Computed values

compound & symmetry & system & theory & workfunction [eV] \\
\hline
ScMo$_2$O$_6$ (110) & #136 & - & r²SCAN & 4.62 \\
HfNb$_3$Se$_2$ (001) & #12 & - & r2SCAN+rVV10 & 3.76 \\
RbTl$_2$Sn$_2$ (114) & #139 & - & r2SCAN+rVV10 & 3.63 \\
Y2Mn3Al9 & Cmcm & (310) surface & r²SCAN & 3.61 \\
half-Heusler TaCoSn & F-43m & (311) surface, ending in half a plane of Sn over Co & r²SCAN & 4.38 \\
Y6In2O & Fm-3m & (111) surface, ending in half a plane of O over Y3In & r²SCAN & 3.42 \\
Fe5Si3 & P63/mcm & (0001) surface, ending in half a plane of Fe over Fe3Si3 & r²SCAN & 3.98 \\
Nb$_7$B$_6$C$_3$ (021) & #65 & terminated by Nb over Nb and C & r²SCAN & 3.85 \\
Nb$_3$Ru$_4$Cu (100) & #139 & 4.4 Å film & HSE & 4.51 \\
CaCuAuSi$_2$ (101) & #119 & terminated by a half-occupied layer of Ca over Au & r²SCAN & 2.84 \\
YMnSi (103) & #129 & terminated by Si over Y (out of YMn), Mn (out of YMn) and Si & r²SCAN & 3.49 \\
half-Heusler ScPtSb & F-43m & (100) surface, ending in ScSb over Pt & r²SCAN & 3.37 \\
full-Heusler Co$_2$FeGa (111) & - & terminated by Ga over Co & r²SCAN & 4.77 \\
NbRh3 & Pm-3m & (311) surface, 7.0 Å film & HSE & 4.23 \\
TaMoN (101) & #129 & terminated by MoN over Ta & r²SCAN & 4.08 \\
ErFeIr (011) & #74 & - & r²SCAN & 3.30 \\